Simulation summary

crystal & symmetry & system & functional & remark & result \\
\hline
TbGa3 & P63/mmc & - & r2SCAN & - & C$_{11}$ 125 GPa; C$_{12}$ 51.9 GPa; C$_{13}$ 52.4 GPa; C$_{33}$ 152 GPa; C$_{44}$ 66.2 GPa \\
ScFe$_{2}$In & Pmma & - & r2SCAN & - & 5p orbital population per In atom (occupied states) 2.6; E$_{F}$-referenced center of mass of the occupied In 5p partial DOS -2.88 eV \\
Ag$_{2}$HgSnSe$_{3}$S (010) surface & Cm & - & RPBE & relaxed again to a volume 11% larger than its try's & RPBE adsorption energy of H 0.36 eV \\
Be5STe4 & Imm2 & - & HSE06 & - & computed lowest direct bandgap 2.269 eV \\
Sr$_{2}$BiPtO$_{6}$ & C2/m & - & r2SCAN & - & average spin moment per Pt atom including induced moments 1 μ_B \\
K$_{2}$UO$_{4}$ & I4/mmm & F dopant on an O site, 4e (0, 0, 0.15) & r2SCAN with HSE06 band edges & - & zero-phonon transition energy for hole capture by the q = 0 defect 2.36 eV; mean phonon energy ħω for hole capture at q = 0 85 meV; PL peak position for radiative hole capture by the 0 charge state 1.41 eV \\
Y$_{3}$Ga$_{3}$Si & Imm2 & - & r2SCAN & - & G 59 GPa; Young's modulus 142 GPa \\
Ti6CuGa & Pmna & - & r2SCAN & the magnetic order is undecided & magnetic moment per atom 0.0 Bohr magnetons per atom \\
MoF$_{5}$ & C2/c & neutral Ar interstitial, 36-atom supercell & rVV10 & - & net μ$_{spin}$ per cell 6 μ_B; maximum local spin moment 0.979 μ_B \\
YAg$_{3}$Pd$_{4}$O$_{12}$ & Im-3 & - & r2SCAN & - & max. NQR freq. (O) 2.47 MHz \\
SiH$_{3}$Br & Cmc2$_{1}$ & - & rVV10 & without LO-TO splitting & highest-frequency Γ mode without LO–TO splitting 2225 cm-1 \\
SrGe$_{4}$O$_{9}$ & C2 & - & r2SCAN & - & theoretical density 4.94 g/cm³; cohesive energy of the solid 5.14 eV atom⁻¹ \\
Pd$_{5}$CuZn$_{6}$ & Cmmm & - & r2SCAN & - & main component V$_{zz}$ of the EFG tensor at Cu 3.19 ×10²¹ V/m²; Cu quadrupolar asymmetry parameter η$_{Q}$ 0.07; Cu quadrupolar coupling constant C$_{Q}$ (absolute value) 17.0 MHz; max. NQR freq. (Cu) 8.50 MHz \\
Si(110) covered by NiSi$_{2}$, with segregated P & - & - & r2SCAN with HSE06 band edges & this method failed its lab check & barrier height Φ$_{Bn}$ 0.24 eV; barrier height Φ$_{Bp}$ 0.88 eV \\
Sr$_{3}$Rh$_{8}$B$_{6}$ (001) surface & Fmmm & outermost layer SrB$_{2}$, subsurface 3 Rh and, on the other side, outermost layer 3 Rh, subsurface 2 B & r2SCAN & - & surface energy averaged over both terminations 1.99 J m⁻²; directionally averaged mean tensile surface stress f 0.1 N/m \\
YRh$_{2}$In$_{5}$ & Immm & - & r2SCAN & - & 5p orbital population per In atom (occupied states) 2.1; E$_{F}$-referenced center of mass of the occupied In 5p partial DOS -3.50 eV \\
γ′-NbCo$_{3}$ & - & under uniaxial strain of +1.6% in the [001] direction, other dimensions fixed & SCAN & - & computed energy gap 0.0 eV \\
BaCo$_{2}$Ge$_{2}$ (100) surface & I4/mmm & 4.0 Å thick & r2SCAN & - & computed energy gap 0.0 eV \\
Mg$_{3}$MnPd$_{12}$ & P4/mmm & - & r2SCAN & - & main component V$_{zz}$ of the EFG tensor at Mn -0.27 ×10²¹ V/m²; Mn quadrupolar asymmetry parameter η$_{Q}$ 0.00; Mn quadrupolar coupling constant C$_{Q}$ (absolute value) 2.18 MHz; max. NQR freq. (Mn) 0.654 MHz \\
BiCdO$_{2}$Cl & P2$_{1}$/m & hole carriers & r2SCAN + SOC & - & thermopower at 900 K for a doping level of 1e+18 cm⁻³ 823 μV K⁻¹; thermopower at 900 K for a doping level of 1e+19 cm⁻³ 625 μV K⁻¹; thermopower at 900 K for a doping level of 1e+20 cm⁻³ 427 μV K⁻¹; thermopower at 900 K for a doping level of 1e+21 cm⁻³ 234 μV K⁻¹ \\
Ag$_{2}$GaBS$_{4}$ & I-4 & - & HSE06 & - & high-frequency dielectric constant 6.14; refractive index 2.48; n$_{max}$ − n$_{min}$ 0.076; reflectance in the transparent region below the gap 0.181; electronic polarizability 22.6 Å³ per formula unit \\
Fe$_{2}$Ni & P-3m1 & -2% biaxial strain parallel to (11-20) & PBEsol & - & magnetic moment per atom 1.8 Bohr magnetons per atom \\
KTlHgS2 & P2/c & - & r2SCAN+rVV10 & - & energy above the convex hull 78 meV per atom; cohesive energy of the solid 2.65 eV atom⁻¹; theoretical density 5.54 g/cm³; energy of formation including the spin-orbit interaction -0.604 eV atom⁻¹ \\
BiNiIrO$_{6}$ & P4$_{2}$nm & - & HSE06 & - & computed energy gap 1.3 eV \\
Mn3PtN & P-4m2 & - & MS-B86bl & - & density of states within about 0.4 eV of the Fermi energy 0.453 states/eV per atom; maximum local spin moment 3.504 μ_B \\
Na$_{2}$LiNpS$_{4}$ & P2/m & - & HSE06 & - & computed energy gap 1.8 eV \\
Na3Eu3AlP4 & P63mc & - & HSE06 & - & computed energy gap 0.9 eV \\
Fe$_{5}$Pt$_{6}$Ge & Immm & - & r2SCAN & - & DOS at the Fermi level 0.56 per eV per atom \\
D023 HfAl$_{3}$ & I4/mmm & hole carriers & r2SCAN + SOC & The undoped crystal's own electrons and holes change the coefficient by 10 μV/K or more up to 10²¹ per cm³ at 300 K, up to 10²¹ at 600 K and up to 10²¹ at 900 K, and the second set's often at heavier doping and lower temperature too. Those values, of which some even have their sign reversed, hang on the overlap, and on giving electrons and holes the same relaxation time & thermopower at 600 K for a doping level of 1e+21 cm⁻³ -2 μV K⁻¹ \\
PdPt$_{3}$Cu$_{2}$ & Fddd & - & r2SCAN & - & DOS at the Fermi level 0.98 per eV per atom \\
TiSnPtSe6 & R3 & at 1 GPa & r2SCAN+D3(BJ) & - & V/N 23 Å3/atom \\
Sr$_{3}$Ga$_{3}$SbSi$_{2}$O$_{14}$ & P321 & - & r2SCAN + SOC & - & SOC-induced valence-band spin splitting 14 meV; spin splitting of the conduction band 0.00 meV \\